First-principles data

Ag₂ZnGeS₄ in Pc, temperature: 600, bands: hse06, carriers: electrons, doping: 19
functional: strained cells' stresses (r²SCAN)
input longitudinal modulus for the AMSET calculation: 91 GPa

Cd₄SeS₃ in Pmn2₁
functional: strained cells' stresses (r²SCAN+rVV10)
input longitudinal modulus for the AMSET calculation: 81 GPa

alpha-bismuth(III) telluride, temperature: 300, bands: hse06, carriers: holes, doping: 19
functional: strained cells' stresses (r²SCAN+rVV10)
input longitudinal modulus for the AMSET calculation: 54 GPa

CuGaTeS in Cc
functional: strained cells' stresses (r²SCAN+rVV10)
input longitudinal modulus for the AMSET calculation: 115 GPa

Ca₃PbSe₄ in Pm3̄m
functional: strained cells' stresses (r²SCAN+rVV10)
input longitudinal modulus for the AMSET calculation: 98 GPa